DFT results

| compound | space group | functional | remark | result |
|---|---|---|---|---|
| Ra2TlTaO6 | Fm-3m | PET-MAD-S 1.6 (machine-learned potential) | - | isotropic shear modulus μ (Hill approximation) 69.47 GPa; Hill Young's modulus EH 174.5 GPa; stiffness matrix element C11 230.8 GPa; stiffness matrix element C12 63.45 GPa; stiffness matrix element C44 61.33 GPa; Poisson's ratio νH in the Hill approximation 0.256 |
| KAu5 | P6/mmm | r2SCAN | - | DOS(EF) (with SOC) 0.23 per eV per atom |
| Eu3ZnNb2O9 | P-3m1 | r2SCAN | - | energy above hull (E_hull) 43 meV per atom; E_coh 6.05 eV per atom; volumetric mass density 7.34 g/cm³ |
| ZnCoF6 | R-3 | Boltzmann equation in r²SCAN+U | without scattering by spins | ratio of maximum to minimum directional lattice thermal conductivity at 300 K from the Boltzmann transport equation with r2SCAN+U 1.33; minimum over directions of the lattice thermal conductivity κl at 300 K from Boltzmann transport using r2SCAN with a Hubbard U correction 5.05 W/mK; isotropically averaged lattice contribution to the thermal conductivity at 300 K (DFT+U, r2SCAN functional) 5.61 W/mK |